Simulation summary

Ni₂CaO₄ (P2/c) by r²SCAN => M_tot 0.00 μB per formula unit
TcCd₁₅Hg₁₆O₁₆Se₁₆ (P1) by r²SCAN (remark: the magnetic order is undecided) => M_tot 3.92 μB per formula unit
Zr2V6Sb9 (P4/nmm) by r²SCAN => M_tot 0.00 μB per formula unit
Ta₇Cs₄Se₁₄ (Pm) by r²SCAN => M_tot 0.00 μB per formula unit
MoIn₂O₆ (P321) by r²SCAN => M_tot 0.00 μB per formula unit
RuSb (Pnma) by r²SCAN => M_tot 0.00 μB per formula unit
Al₃B₂P₅O₂₀ (P1) by r²SCAN => M_tot 0.00 μB per formula unit
PtCo₃Mo₂ (P6̄m2) by HSE (remark: another spin order may be lower) => M_tot 6.39 μB per formula unit
RhNiLa₂O₆ (P2₁/c) by HSE => M_tot 0.00 μB per formula unit
LaRb₂ClF₄ (P4/mmm) by r²SCAN => M_tot 0.00 μB per formula unit
IrU₅Sb₃ (P6₃/mcm) by GGA-PBE => M_tot 13.80 μB per formula unit
Al₂DyLaO₆ (R32) by HSE (remark: other calculations of this phase find no net moment) => M_tot 5.0 μB per formula unit
VCrPt6 (P-6m2) by HISS => M_tot 4.25 μB per formula unit
LuGdO₃ (Pnma) by PBE+U (remark: other calculations of this phase find no net moment) => M_tot 7.0 μB per formula unit
CeAl₂ (cerium dialuminide) (P6/mmm) by r²SCAN => M_tot 0.00 μB per formula unit
CdSb₂ (P2₁/c) by r2SCAN+rVV10 => M_tot 0.00 μB per formula unit
CaNiN2 (P4/mmm) by r²SCAN => M_tot 0.00 μB per formula unit
NaSi₃As₃ (Pbam) by r2SCAN+rVV10 => M_tot 0.00 μB per formula unit
TiLi₅N₃ (I4̄m2) by r²SCAN => M_tot 0.00 μB per formula unit
VNi₂TeSe₂ (P2₁/m) by r2SCAN+rVV10 => M_tot 0.00 μB per formula unit
PrBr₂ (I4/mmm) by rev-vdW-DF2 (remark: 4f moments left out) => M_tot 0.00 μB per formula unit
GeRu₂O₅ (P6₃/mmc) by r²SCAN (remark: the magnetic order is undecided) => M_tot 2.0 μB per formula unit
Li3Cu4 (R3) by r²SCAN => M_tot 0.00 μB per formula unit
Au₄MnHf (C2/m) by HISS => M_tot 4.69 μB per formula unit
HgCuTeBr (Pmma) by r2SCAN+rVV10 => M_tot 0.00 μB per formula unit
Co₅Fe₄ (I4/mmm) by r²SCAN => M_tot 20.69 μB per formula unit
Cr₃Hf₄C₂N₅ (R3m) by GGA-PBEsol (remark: another spin order may be lower) => M_tot 5.55 μB per formula unit
KNbAs₂O₈ (C2/m) by r2SCAN+rVV10 => M_tot 0.00 μB per formula unit
ZnAs₂ (zinc diarsenide) (Pna2₁) by r²SCAN => M_tot 0.00 μB per formula unit
BeCo₂Ti (Fm3̄m) by r²SCAN => M_tot 0.00 μB per formula unit
1T-TaSe2 (P-3m1) by r2SCAN+rVV10 => M_tot 0.00 μB per formula unit
VCrMgO₄ (Imma) by r2SCAN+U => M_tot 1.00 μB per formula unit